* delafossite AgInO2 (R-3m), at 300 K: r2SCAN meta-GGA phonon frequency at which cumulative κ$_{lat}$ reaches 50% of the total 80 cm-1, phonon frequency at which cumulative κ$_{lat}$ reaches 90% of the total 177 cm-1